crystal & space group & system & observed & theory & remark & result \\
\hline
ZrOsCoGa & F-43m & - & - & PBEsol & - & lowest optical phonon at the zone centre (negative if imaginary) 180.2 cm⁻¹ \\
Cs2Pb2O3 & R-3m & - & - & LDA & - & lowest optical phonon at the zone centre (negative if imaginary) -34.61 cm⁻¹ \\
zincblende BP & F$\bar{4}$3m & +2% uniaxial deformation along [110], cell otherwise fixed & unstrained BP (F-43m): refractive index = 3.3 (at 496 nm, 298 K, Brewster angle); unstrained BP (zinc-blende, F-43m): electronic permittivity = 8.2 & r²SCAN & - & lowest optical phonon at the zone centre (negative if imaginary) 788.5 cm⁻¹; mean electronic relative permittivity 8.767; long-wavelength refractive index (mean over directions) 2.961 \\
NiAs-type SnCu & P6$_{3}$/mmc & - & - & rev-vdW-DF2 & - & lowest optical phonon at the zone centre (negative if imaginary) 109.5 cm⁻¹ \\
Au2AgCuIn2 & C2 & - & - & r²SCAN & - & lowest optical phonon at the zone centre (negative if imaginary) 23.62 cm⁻¹ \\
V$_{2}$MoPd & P4/mmm & - & - & HSE06 & - & lowest optical phonon at the zone centre (negative if imaginary) 135.2 cm⁻¹ \\
Ca$_{2}$Zn$_{4}$AlSi$_{3}$ & C222 & - & - & PBEsol & - & lowest optical phonon at the zone centre (negative if imaginary) 59.95 cm⁻¹ \\
LaInSi$_{2}$ & P$\bar{3}$m1 & (11$\bar{2}$0)-plane biaxial strain: -4.5%, cell clamped out of plane & - & PET-OMAD-S (machine-learned potential) & - & lowest optical phonon at the zone centre (negative if imaginary) 60.22 cm⁻¹ \\
Y4AsSbBi2 & P2/m & - & - & PBEsol & - & lowest optical phonon at the zone centre (negative if imaginary) 59.02 cm⁻¹ \\
Bi$_{3}$GaSe$_{6}$ & R3m & keeping the Bi$_{3}$InSe$_{6}$ lattice & - & r2SCAN+D3(BJ) & - & lowest optical phonon at the zone centre (negative if imaginary) -37.47 cm⁻¹ \\
Ti4P5 & I4/m & - & - & PBEsol & - & lowest optical phonon at the zone centre (negative if imaginary) 132.6 cm⁻¹ \\
ordered Si$_{0.5}$Sn$_{0.5}$ & P6$_{3}$mc & (0001)-plane biaxial strain: +2%, cell clamped out of plane & - & r²SCAN & - & lowest optical phonon at the zone centre (negative if imaginary) 30.42 cm⁻¹ \\
ordered AgNa$_{0.5}$Li$_{0.5}$ZnSe$_{2}$ & C222 & - & - & PBEsol & - & lowest optical phonon at the zone centre (negative if imaginary) -30.40 cm⁻¹ \\
ordered Sn$_{0.5}$Ge$_{0.5}$Se$_{2}$ & C2 & -3% uniaxial deformation along [100], cell otherwise fixed & - & r²SCAN & - & lowest optical phonon at the zone centre (negative if imaginary) 50.63 cm⁻¹ \\
V$_{4}$NiPd & Cmmm & under biaxial strain of +1.5% in the (001) plane & - & PBEsol & - & lowest optical phonon at the zone centre (negative if imaginary) 80.24 cm⁻¹ \\
ordered Mg$_{0.2}$Zn$_{0.8}$S & R3m & - & - & PBEsol & - & lowest optical phonon at the zone centre (negative if imaginary) 42.66 cm⁻¹; mean electronic relative permittivity 5.670; long-wavelength refractive index (mean over directions) 2.381; birefringence (extraordinary less ordinary index) -0.027 \\
ordered WSe$_{1.25}$S$_{0.25}$Te$_{0.5}$ & P1 & - & - & MACE-MPA-0+D3(BJ) (machine-learned potential) & - & lowest optical phonon at the zone centre (negative if imaginary) 46.93 cm⁻¹ \\
SrPb$_{2}$Br$_{5}$Cl & Cm & - & - & r²SCAN & - & lowest optical phonon at the zone centre (negative if imaginary) 17.83 cm⁻¹; mean electronic relative permittivity 3.841; long-wavelength refractive index (mean over directions) 1.960 \\
NiCo2Sn2 & P-6m2 & - & - & PBEsol & not the ground state & lowest optical phonon at the zone centre (negative if imaginary) 76.51 cm⁻¹ \\
chalcopyrite AgAlS$_{2}$ & I$\bar{4}$2d & uniaxial [001] strain of +2% & unstrained AgAlS2 (chalcopyrite, I-42d): refractive index = 2.3 & r²SCAN & - & lowest optical phonon at the zone centre (negative if imaginary) 38.34 cm⁻¹; mean electronic relative permittivity 5.260; long-wavelength refractive index (mean over directions) 2.293; birefringence (extraordinary less ordinary index) -0.058 \\
Sr$_{4}$As$_{2}$HBr & R$\bar{3}$m & - & - & PBEsol & - & lowest optical phonon at the zone centre (negative if imaginary) 41.27 cm⁻¹; mean electronic relative permittivity 6.548; long-wavelength refractive index (mean over directions) 2.559 \\
LaAuSi$_{2}$ & R$\bar{3}$m & - & - & PBEsol & - & lowest optical phonon at the zone centre (negative if imaginary) 97.90 cm⁻¹; resistivity from phonons at 300 K (in the basal plane) 41.14 μΩ cm; resistivity from phonons at 300 K (along c) 47.60 μΩ cm; electron-phonon coupling constant λ 0.283; electrons' mean free path at 300 K 11.18 nm \\
1T-SiTe$_{2}$ & - & uniaxial [11$\bar{2}$0] strain of -2% & - & HSE06+D3(BJ) & - & lowest optical phonon at the zone centre (negative if imaginary) 89.39 cm⁻¹ \\
Pb$_{3}$Ge$_{2}$Sn & Imm2 & - & - & LDA & - & lowest optical phonon at the zone centre (negative if imaginary) 20.88 cm⁻¹ \\